{"formula": "Y2CuSn2", "sg": "C2/m", "xc": "r2SCAN meta-GGA", "net spin moment (with spin-orbit coupling) [μB per formula unit]": 0.46}
{"formula": "GeAs2Se4", "sg": "R-3m", "case": "electrons", "xc": "HSE06 + spin-orbit coupling", "Seebeck coefficient at 300 K (doping 1e+18 per cm³) [μV/K]": -359, "Seebeck coefficient at 300 K (doping 1e+19 per cm³) [μV/K]": -200, "Seebeck coefficient at 300 K (doping 1e+20 per cm³) [μV/K]": -87, "Seebeck coefficient at 300 K (doping 1e+21 per cm³) [μV/K]": -53}